First-principles data

Formula & Space group & Functional & Result \\
\hline
monoclinic Cr1 Mg1 O6 Pu1 & #14 & r2SCAN & electron effective mass along [10$\bar{1}$] 6.8 m_e; CB effective mass m$_{e}$* at 27° from the a* direction 18 m_e; electron m* (∥ b) 25 m_e \\
orthorhombic Al2 S1 Se2 & #44 & r²SCAN+rVV10 & electron effective mass along a 0.24 m_e; electron m* (∥ b) 0.47 m_e; conduction-band effective mass along c 0.69 m_e \\
Re3HS4 & C2/m & r2SCAN & CB effective mass m$_{e}$* at 15° from the a* direction 0.35 m_e; m$_{e}$* at 15° from c 0.90 m_e; electron m* (∥ b) 1.2 m_e \\
orthorhombic Cr1 K1 Na2 O4 & #23 & r²SCAN+U & electron m* (∥ b) 2.7 m_e; electron effective mass along a 4.7 m_e; conduction-band effective mass along c 14 m_e \\